{"formula": "In2CrF6", "sg": "P-1", "xc": "r2SCAN+U", "DOS effective mass md* of the conduction band [m_0]": 1.7, "effective conduction band density of states (300 K) [per cm³]": 5.4e+19, "energy separation to the next conduction band of the same spin [eV]": 0.84, "hole mass [m_0]": 13, "hole density-of-states effective mass [m_0]": 11, "valence-band effective DOS at 300 K [per cm³]": 9.1e+20}
{"formula": "Ba2Ni3N2", "sg": "Aea2", "xc": "r2SCAN", "nearest-neighbour Ni–N distance [angstrom]": 1.77, "nearest-neighbour Ba–N distance [angstrom]": 2.83}
{"formula": "HfVO3", "sg": "P63/mmc", "xc": "r2SCAN+U", "magnetic moment [μB per atom]": 0.55}
{"formula": "MgBe2Se3", "sg": "Cc", "case": "electrons", "xc": "r2SCAN + SOC", "thermopower at 600 K for a doping level of 1e+18 cm⁻³ [μV/K]": -480, "thermopower at 600 K for a doping level of 1e+19 cm⁻³ [μV/K]": -288, "thermopower at 600 K for a doping level of 1e+20 cm⁻³ [μV/K]": -141}
{"formula": "Mg6Pd10Cu", "sg": "P-31m", "xc": "r2SCAN", "plasma frequency ωp [eV]": 4.81, "RMS Fermi velocity [×10⁵ m/s]": 6.62, "resistivity–mean free path product (ρλ) [×10⁻¹⁶ Ω m²]": 15.7, "ħω_p,min [eV]": 4.48, "Drude plasma energy (maximum over directions) [eV]": 4.96, "ρλ along the most favorable axis [×10⁻¹⁶ Ω m²]": 15.2}
{"formula": "ordered InAs0.75P0.25", "sg": "Pmm2", "xc": "r2SCAN + SOC", "remark": "The undoped crystal's own electrons and holes change the coefficient by 10 μV/K or more up to 10¹⁸ per cm³ at 600 K and up to 10¹⁹ at 900 K, and the second set's often at heavier doping and lower temperature too. Those values, of which some even have their sign reversed, hang on the gap, and on giving electrons and holes the same relaxation time. r2SCAN usually makes a gap too narrow. HSE06 gives these bands a gap of 0.59 eV", "undoped Seebeck coefficient at 900 K [μV/K]": -129}
{"formula": "TaNb4C4", "sg": "I4/m", "case": "(001) facet, top layer TaNb4C4, then TaNb4C4", "xc": "r2SCAN", "outward shift δz of outer C atoms with respect to mid-slab [angstrom]": 0.09, "outward shift δz of outer Nb atoms with respect to mid-slab [angstrom]": -0.14, "outward shift δz of outer Ta atoms with respect to mid-slab [angstrom]": -0.09}
{"formula": "In7V8WO32", "sg": "C2/m", "xc": "HSEsol", "remark": "the magnetic order is undecided", "maximum on-site magnetic moment [Bohr magnetons]": 1.00, "magnetization [T]": 0.06}